Y₆Sn₂SbSe₃ (C2/m) by r²SCAN+rVV10 => 5s orbital population per Sb atom (occupied states) 1.5, centroid of the occupied Sb 5s PDOS (E_F = 0) -9.79 eV, 5p orbital population per Sb atom (occupied states) 3.9, centroid of the occupied Sb 5p PDOS (E_F = 0) -2.80 eV, 4p orbital population per Se atom (occupied states) 4.7, centroid of the occupied Se 4p PDOS (E_F = 0) -4.68 eV
GeSi₂As₃ (C2/m) by r²SCAN+rVV10 => 4s orbital population per Ge atom (occupied states) 1.3, band center ε_4s − E_VBM of occupied Ge states -9.25 eV, 4p orbital population per Ge atom (occupied states) 2.5, 3p orbital population per Si atom (occupied states) 2.6, 4s orbital population per As atom (occupied states) 1.7, band center ε_4s − E_VBM of occupied As states -10.63 eV
Tl₃VS₄ (I4̄3m) by r²SCAN+rVV10 => 6s orbital population per Tl atom (occupied states) 1.8, band center ε_6s − E_VBM of occupied Tl states -3.58 eV, 6p orbital population per Tl atom (occupied states) 1.0, 3d orbital population per V atom (occupied states) 3.7, band center ε_3d − E_VBM of occupied V states -1.76 eV, 3p orbital population per S atom (occupied states) 4.5
In5GaBi (P4/mmm) by r2SCAN => 5s orbital population per In atom (occupied states) 1.3, centroid of the occupied In 5s PDOS (E_F = 0) -4.66 eV, 5p orbital population per In atom (occupied states) 1.7, centroid of the occupied In 5p PDOS (E_F = 0) -3.57 eV, 4s orbital population per Ga atom (occupied states) 1.2, centroid of the occupied Ga 4s PDOS (E_F = 0) -5.98 eV
Ba2SrB6O12 (R-3c) by r2SCAN => 5p orbital population per Ba atom (occupied states) 5.9, band center ε_5p − E_VBM of occupied Ba states -9.99 eV, 2p orbital population per B atom (occupied states) 1.1, band center ε_2p − E_VBM of occupied B states -4.68 eV, 2p orbital population per O atom (occupied states) 5.0, band center ε_2p − E_VBM of occupied O states -2.63 eV
CdCrPa2O8 (I-4) by r2SCAN => 5f orbital population per Pa atom (occupied states) 1.4, band center ε_5f − E_VBM of occupied Pa states -3.11 eV, 2p orbital population per O atom (occupied states) 4.7, band center ε_2p − E_VBM of occupied O states -3.42 eV
Ca2Cu3GaAl4 (P-4m2) by r2SCAN => 3d orbital population per Cu atom (occupied states) 9.7, centroid of the occupied Cu 3d PDOS (E_F = 0) -3.47 eV, 4s orbital population per Ga atom (occupied states) 1.1, centroid of the occupied Ga 4s PDOS (E_F = 0) -6.94 eV, 4p orbital population per Ga atom (occupied states) 2.6, centroid of the occupied Ga 4p PDOS (E_F = 0) -3.26 eV
KAg₂RuBr₈ (P1̄) by r²SCAN+rVV10 => 3p orbital population per K atom (occupied states) 6.0, centroid of the occupied K 3p PDOS (E_F = 0) -12.55 eV, 4d orbital population per Ag atom (occupied states) 9.8, centroid of the occupied Ag 4d PDOS (E_F = 0) -2.98 eV, 4d orbital population per Ru atom (occupied states) 6.6, centroid of the occupied Ru 4d PDOS (E_F = 0) -2.94 eV
Ta₄NbGeB₂ (I4/mcm) by r2SCAN => 4p orbital population per Ge atom (occupied states) 3.0, centroid of the occupied Ge 4p PDOS (E_F = 0) -3.77 eV, 2p orbital population per B atom (occupied states) 2.6, centroid of the occupied B 2p PDOS (E_F = 0) -3.45 eV
Na₂Ag₂CdCl₆ (C2/m) by r2SCAN => 4d orbital population per Ag atom (occupied states) 9.9, band center ε_4d − E_VBM of occupied Ag states -1.56 eV, 4d orbital population per Cd atom (occupied states) 10, band center ε_4d − E_VBM of occupied Cd states -7.49 eV, 3p orbital population per Cl atom (occupied states) 5.7, band center ε_3p − E_VBM of occupied Cl states -2.49 eV
Ru2FeSi (P4/mmm) by r2SCAN => 4d orbital population per Ru atom (occupied states) 7.5, centroid of the occupied Ru 4d PDOS (E_F = 0) -2.96 eV, 3d orbital population per Fe atom (occupied states) 6.4, centroid of the occupied Fe 3d PDOS (E_F = 0) -3.79 eV, 3p orbital population per Si atom (occupied states) 2.7, centroid of the occupied Si 3p PDOS (E_F = 0) -4.91 eV
SrWON₂ (P2₁/c) by r2SCAN => 5d orbital population per W atom (occupied states) 3.4, band center ε_5d − E_VBM of occupied W states -4.30 eV, 2p orbital population per O atom (occupied states) 5.1, band center ε_2p − E_VBM of occupied O states -3.52 eV, 2p orbital population per N atom (occupied states) 4.2, band center ε_2p − E_VBM of occupied N states -2.76 eV
C₁₀H₈FeN₄O₂ (P1̄) by r²SCAN+rVV10 => 2p orbital population per N atom (occupied states) 3.2, band center ε_2p − E_VBM of occupied N states -6.05 eV, 1s orbital population per H atom (occupied states) 0.7, band center ε_1s − E_VBM of occupied H states -7.04 eV
C₁₄H₁₅N₃S (P1̄) by r²SCAN+rVV10 => 3p orbital population per S atom (occupied states) 4.4, band center ε_3p − E_VBM of occupied S states -1.26 eV
CuPdTeO₆ (C2/c) by r²SCAN+U => 5p orbital population per Te atom (occupied states) 1.2, band center ε_5p − E_VBM of occupied Te states -5.92 eV, 2p orbital population per O atom (occupied states) 4.9, band center ε_2p − E_VBM of occupied O states -3.25 eV
ScZr2As2 (P4/mbm) by r2SCAN => 3d orbital population per Sc atom (occupied states) 1.9, centroid of the occupied Sc 3d PDOS (E_F = 0) -1.63 eV, 4d orbital population per Zr atom (occupied states) 3.2, centroid of the occupied Zr 4d PDOS (E_F = 0) -2.30 eV, 4s orbital population per As atom (occupied states) 1.5, centroid of the occupied As 4s PDOS (E_F = 0) -11.77 eV
Ca₂AgZn₄Ge₃ (P4̄m2) by r2SCAN => 4p orbital population per Ge atom (occupied states) 4.1, centroid of the occupied Ge 4p PDOS (E_F = 0) -2.97 eV
La₂YCu₆ (P6/mmm) by r2SCAN => 5d orbital population per La atom (occupied states) 2.5, centroid of the occupied La 5d PDOS (E_F = 0) -2.32 eV, 4f orbital population per La atom (occupied states) 0.2, centroid of the occupied La 4f PDOS (E_F = 0) -1.93 eV, 4d orbital population per Y atom (occupied states) 2.1, centroid of the occupied Y 4d PDOS (E_F = 0) -2.25 eV
C₁₁H₉N₃ (P1̄) by r²SCAN+rVV10 => 2p orbital population per C atom (occupied states) 2.7, band center ε_2p − E_VBM of occupied C states -5.51 eV, 1s orbital population per H atom (occupied states) 0.7, band center ε_1s − E_VBM of occupied H states -6.13 eV, 2p orbital population per N atom (occupied states) 3.4, band center ε_2p − E_VBM of occupied N states -4.05 eV
Ba₃Ga₃N₅ (P1̄) by r2SCAN => 2p orbital population per N atom (occupied states) 4.4, band center ε_2p − E_VBM of occupied N states -1.84 eV
SrBeAs₂ (Fmm2) by r2SCAN => 4s orbital population per As atom (occupied states) 1.6, centroid of the occupied As 4s PDOS (E_F = 0) -11.03 eV, 4p orbital population per As atom (occupied states) 3.9, centroid of the occupied As 4p PDOS (E_F = 0) -3.24 eV
Ca₂RuRhGe₂ (P4̄m2) by r2SCAN => 4p orbital population per Ge atom (occupied states) 3.3, centroid of the occupied Ge 4p PDOS (E_F = 0) -3.21 eV
La₂CdB₁₀O₁₉ (C2) by r2SCAN => 2p orbital population per B atom (occupied states) 1.1, band center ε_2p − E_VBM of occupied B states -5.19 eV, 2p orbital population per O atom (occupied states) 4.9, band center ε_2p − E_VBM of occupied O states -3.01 eV
Ca₂Ni₄RuGe₃ (P4̄m2) by r2SCAN => 4p orbital population per Ge atom (occupied states) 3.4, centroid of the occupied Ge 4p PDOS (E_F = 0) -3.42 eV
Y₆GaS₄ (Cmcm) by r2SCAN => 3p orbital population per S atom (occupied states) 4.6, centroid of the occupied S 3p PDOS (E_F = 0) -5.40 eV
Fe₂Pd(P₂O₇)₂ (P2₁/c) by r²SCAN+U => 3d orbital population per Fe atom (occupied states) 5.6, band center ε_3d − E_VBM of occupied Fe states -6.61 eV, 4d orbital population per Pd atom (occupied states) 8.6, band center ε_4d − E_VBM of occupied Pd states -1.23 eV, 3p orbital population per P atom (occupied states) 1.1, band center ε_3p − E_VBM of occupied P states -6.29 eV
Ce₆Pd₆P₁₇ (I4̄3m) by r2SCAN => 5d orbital population per Ce atom (occupied states) 2.0, centroid of the occupied Ce 5d PDOS (E_F = 0) -3.41 eV, 4f orbital population per Ce atom (occupied states) 1.2, centroid of the occupied Ce 4f PDOS (E_F = 0) -0.62 eV, 4d orbital population per Pd atom (occupied states) 9.1, centroid of the occupied Pd 4d PDOS (E_F = 0) -4.24 eV
TaVS (P2₁/c) by r2SCAN => 5d orbital population per Ta atom (occupied states) 4.1, centroid of the occupied Ta 5d PDOS (E_F = 0) -2.62 eV, 3d orbital population per V atom (occupied states) 4.1, centroid of the occupied V 3d PDOS (E_F = 0) -2.07 eV, 3p orbital population per S atom (occupied states) 4.3, centroid of the occupied S 3p PDOS (E_F = 0) -6.63 eV
KNa₄SnSb₃ (P2₁/c) by r²SCAN+rVV10 => 3p orbital population per K atom (occupied states) 6.0, band center ε_3p − E_VBM of occupied K states -14.47 eV, 5s orbital population per Sn atom (occupied states) 1.4, band center ε_5s − E_VBM of occupied Sn states -7.64 eV, 5p orbital population per Sn atom (occupied states) 2.5, 5s orbital population per Sb atom (occupied states) 1.7
Y₃RhIrPtZn₃ (P6̄) by r2SCAN => 4d orbital population per Y atom (occupied states) 2.2, centroid of the occupied Y 4d PDOS (E_F = 0) -2.82 eV, 4d orbital population per Rh atom (occupied states) 8.8, centroid of the occupied Rh 4d PDOS (E_F = 0) -2.32 eV, 5d orbital population per Ir atom (occupied states) 8.3, centroid of the occupied Ir 5d PDOS (E_F = 0) -2.57 eV
Rb3SrMg2F9 (P-3m1) by r2SCAN => 4p orbital population per Rb atom (occupied states) 6.0, band center ε_4p − E_VBM of occupied Rb states -6.90 eV, 2p orbital population per F atom (occupied states) 5.8, band center ε_2p − E_VBM of occupied F states -0.92 eV
Hf₁₂In₃Bi (P4/mmm) by r2SCAN => 6s orbital population per Bi atom (occupied states) 1.5, centroid of the occupied Bi 6s PDOS (E_F = 0) -12.22 eV, 6p orbital population per Bi atom (occupied states) 3.5, centroid of the occupied Bi 6p PDOS (E_F = 0) -4.14 eV